crystal, space group, method, result
NiIr7, Fm-3m, r2SCAN+rVV10, cell volume V 440.9 Å³; number of formula units Z 4
RuNiAl2, P4mm, SevenNet-l3i5 (machine-learned potential), cell volume (Z = 3) 155.3 Å³
CdAg2S2, P-3m1, vdW-DF-C09, volume of the unit cell 95.90 Å³; number of atoms in the cell 5
Cu3Si5P8, Pmm2, DFT (r2SCAN), unit cell volume 284.2 Å³; number of formula units Z 1; volume per atom 17.76 Å³
CuSiP2, I-42d, r2SCAN+D3(BJ), unit cell volume 279.1 Å³; number of atoms in the cell 16; volume per atom 17.45 Å³
La5Sn4, Pnma, DFT (r2SCAN), volume of the unit cell (36 atoms) 1214 Å³
Co2Al3F15, P2, r2SCAN+U, cell volume 249.6 Å³; number of formula units Z 1
Ag2MgSnS3Se, Cm, r2SCAN0, unit-cell volume 391.8 Å³; number of formula units Z 2; volume per atom 24.49 Å³
β-NiH, -, DFT-PBEsol, unit cell volume 49.44 Å³; number of formula units Z 4; volume per atom 6.180 Å³
Rh2CoAl4, R-3m, DFT-PBEsol, unit cell volume (hexagonal axes) 294.3 Å³; number of formula units Z 3
KYO2, P6_3/mmc, DFT-PBEsol, unit-cell volume (8 atoms) 125.5 Å³; volume per atom 15.68 Å³
Ti3O, P-31c, DFT-PBEsol, unit cell volume (Z = 4) 211.2 Å³; volume per atom 13.20 Å³